First-principles data

Pd(111)/MnPt(101) was studied in r2SCAN+rVV10, where its work of separation equals 4.18 J/m², its shortest distance across equals 2.68 Å and its contact potential equals 0.33 eV.

Within r2SCAN+rVV10 with HSE06 band edges, a vacancy on the I sublattice (V_I) in Cl4 I2 Rb2 Se1 (space group I4/m, No. 87) (chemical potential limit: equilibrium with host decomposition phases) is found to have a formation energy with Fermi level in mid gap of 0.70 eV.

BaNi2Si2 (space group I4/mmm) was studied in r²SCAN, where its reflectance (450 nm) equals 35 %, its reflectance (550 nm) equals 43 %, its reflectance (633 nm) equals 61 % and its reflectance (650 nm) equals 63 %.

Co3 Mo4 Nb2 Ru3 (space group Pmm2, No. 25) (m/n superlattice, m = 1, n = 1) was studied in PBEsol+DMFT, where its largest lasting moment of a d shell in the paramagnet equals 0.316 μB, its largest instantaneous moment of a d shell equals 1.770 μB and its mass enhancement of the quasiparticles equals 1.309.

Ga1 H1 Li1 (space group R-3m, No. 166) was studied in LDA (remark: doubtful: it includes the strain energy of another functional's geometry), where its formation energy equals -0.24 eV per atom.

B1 Be1 Nb2 (space group Amm2, No. 38) was studied in r²SCAN, where its states at the Fermi level per eV per atom of its element (Nb 4d) equals 0.68 and its states at the Fermi level per eV per atom of its element (B 2p) equals 0.084.

Within PET-OMAD-S (machine-learned potential), Al1 Mg1 Rh1 Ti1 (space group F-43m, No. 216) is found to have a longitudinal speed of sound in a polycrystal of 6.025 km/s, a transverse speed of sound in a polycrystal of 3.095 km/s and an elastic Debye temperature of 418.1 K.

Within r²SCAN, ordered ScMg0.5Zn2.5 (space group Amm2, No. 38) is found to have an elastic constant (C11) of 154 GPa, an elastic constant (C12) of 57.7 GPa, an elastic constant (C13) of 36.5 GPa, an elastic constant (C22) of 105 GPa, an elastic constant (C23) of 66.1 GPa and an elastic constant (C33) of 128 GPa.

La3 Pt4 Sn4 (space group Immm, No. 71) was studied in r²SCAN, where its electrons per atom (filled shells, La 5d) equals 2.2, its band centre from the Fermi level (filled shells, La 5d) equals -2.77 eV, its electrons per atom (filled shells, La 4f) equals 0.2, its band centre from the Fermi level (filled shells, La 4f) equals -2.18 eV, its electrons per atom (filled shells, Pt 5d) equals 9.0 and its band centre from the Fermi level (filled shells, Pt 5d) equals -3.65 eV.

Within LDA, Pt1 S4 Se2 Ta2 (space group C2/m, No. 12) is found to have a density of states within about 0.2 eV of the Fermi level of 0.150 states/eV per atom.

Electrons in Ca3(BO3)2 (space group R-3c) was studied in r2SCAN+SOC, where its highest power factor over relaxation time (300 K) equals 3.2 ×10¹⁰ W/(m K² s), its highest power factor over relaxation time (600 K) equals 8.6 ×10¹⁰ W/(m K² s) and its highest power factor over relaxation time (900 K) equals 16 ×10¹⁰ W/(m K² s).

Within r²SCAN, Mg3Pd4Hg2 (space group P-3m1) is found to have a computed band gap of 0.00 eV.

Zr2CrCo3 (space group R-3m) was studied in r²SCAN, where its bulk modulus equals 142 GPa.

monolayer WSSe (Se side down) on Hf(10-10) was studied in r2SCAN+rVV10, where its unrelaxed work of separation equals 1.35 J/m², its spacing equals 2.31 Å, its work function of the contact equals 4.01 eV and its change of vacuum level on adding the sheet equals 0.766 eV.

SmZrF7 (space group P21) was studied in r²SCAN (remark: signs depend on the cell's orientation), where its second-harmonic coefficient (d14) equals -0.06 pm/V, its second-harmonic coefficient (d22) equals 0.03 pm/V, its second-harmonic coefficient (d23) equals -0.02 pm/V and its second-harmonic coefficient (d16) equals -0.01 pm/V.

Al2 Ga2 N3 P1 (space group Cmm2, No. 35) was studied in LDA, where its lowest optical phonon at the zone centre (negative if imaginary) equals 152.3 cm⁻¹.